DFT results

Compound, Space group, Theory, Result
wurtzite SiGe, P63mc, PW91, unit cell volume (4 atoms) 88.39 Å³
AlGaPd2Ag4, "P-6m2, #187", DFT (PBEsol), unit cell volume (8 atoms) 133.9 Å³
In3ScC3, "P6_3/mmc, #194", SG4, unit cell volume (14 atoms) 211.6 Å³
MoVN2, "P6_3/mmc, #194", DFT (r2SCAN), cell volume V 76.00 Å³; number of formula units Z 2